Calculated properties

| crystal | symmetry | system | functional | remark | net magnetic moment μ [μB per atom] |
|---|---|---|---|---|---|
| MnGa2Cl8 | C2/m | - | r2SCAN+U+rVV10 | - | 0.00 |
| Na6CrF12 | P-1 | - | DFT-r2SCAN | the magnetic order is undecided | 0.00 |
| ZnAlNOF6 | P3 | - | r2SCAN+D3 | - | 0.00 |
| Fr2LiMnH6 | P-3m1 | - | DFT-r2SCAN | - | 0.00 |
| MnPd5Ge | P4/mmm | - | DFT-r2SCAN | - | 0.00 |
| β-manganese(II) pyrovanadate | C2/m | -0.8% isotropic strain within the (001) plane | WC+U | - | 0.91 |
| LaMnN2 | P1 | - | DFT-r2SCAN | - | 0.00 |
| corundum vanadium trioxide | - | -3% equibiaxial strain in (10-10), other strain components zero | PBEsol+SOC | - | 0.41 |
| MoSn2Se6 | C2/m | - | DFT-r2SCAN | - | 0.22 |
| Mn2Fe5 | P-1 | - | DFT-r2SCAN | - | 1.84 |
| La2CoNi | P21/m | - | DFT-r2SCAN | - | 0.00 |
| CePu2PN5 | I4/mcm | - | DFT-r2SCAN | - | 1.11 |
| EuBi2O4Cl | P4/mmm | - | DFT-r2SCAN | - | 0.00 |
| CaPr2Ni2 | P-6m2 | - | DFT-r2SCAN | 4f moments left out | 0.04 |
| CaFeOSe | Pnma | - | DFT-r2SCAN | - | 0.00 |
| Ca2HfGeO6 | P21/c | - | DFT-HSE06 | - | 0.00 |
| SrGdCuSe3 | Pnma | - | r2SCAN+rVV10 | - | 0.00 |
| FeSn3 | I41/acd | - | DFT-r2SCAN | - | 0.56 |
| Cs5Li3Al6TiF30 | Cm | - | DFT-r2SCAN | - | 0.00 |
| TlAuS2 | P4212 | - | DFT-HSE06 | - | 0.00 |
| Zn2GeSiN4 | P21 | - | DFT-r2SCAN | - | 0.00 |
| TiFeRuRh | F-43m | - | DFT-r2SCAN | - | 1.19 |
| Li5V(PO4)2F2 | P21/c | - | r2SCAN+U | - | 0.00 |
| BaBe2As2 | P-3m1 | - | DFT-r2SCAN | - | 0.00 |
| NaCaMnCl5 | C2/c | - | r2SCAN+U+rVV10 | - | 0.00 |
| Zr3GeSi | Cmmm | - | r2SCAN+rVV10 | - | 0.00 |
| Ni2ZnAs2 | R-3m | - | r2SCAN+rVV10 | - | 0.00 |
| Cu2CoSnS4 | Fmm2 | -1% uniaxial strain along [010] | DFT-PBEsol | - | 0.00 |
| Li5WBr8 | Cmmm | - | r2SCAN+U | - | 0.00 |
| K2CuP2O7 | Pnma | - | DFT-r2SCAN | - | 0.00 |
| HfFeSi3 | P63/mmc | - | DFT-r2SCAN | the magnetic order is undecided | 0.09 |
| MnRhSb | F-43m | (110) surface, 8.5 Å film | DFT-HSE06 | - | 1.46 |